Calculated properties

Q: What does rMS-RPBEl give for the Co-Ir-Ag-Cu compound CoIrAgCu (space group Pmm2, orthorhombic) (remark: another spin order may be lower)?
A: The magnetic moment is 2.31 μB/formula unit.

Q: What does r2SCAN+SOC give for L10 PtCo?
A: The magnetic moment per formula unit is 2.40 μB.

Task: estimate the r2SCAN+U result for cadmium chromium oxide (Cd3Cr2O6) (space group C2/m, monoclinic).
Answer: magnetic moment 0.00 μB per formula unit

Q: What does r2SCAN give for the Eu-Ir-In compound EuIrIn4 (space group Cmcm, orthorhombic)?
A: The net magnetisation is 0.00 μB per formula unit.

Q: What does HSE03 give for Cr2Br5 (space group C2/c) (remark: another spin order may be lower)?
A: The net magnetic moment is 7.0 μB per formula unit.

Task: estimate the r2SCAN+D3 result for delafossite CrPdO2 (remark: in its own antiferromagnetic order).
Answer: total magnetic moment per formula unit 0.00 μB

Q: What does r2SCAN give for Mg2Sc2O5 (space group Cm)?
A: The net magnetic moment is 0.00 μB/formula unit.

Task: estimate the r2SCAN result for PdAg8Ge7Si8P24 (space group Cm) (remark: the magnetic order is undecided).
Answer: total magnetic moment per formula unit 0.00 μB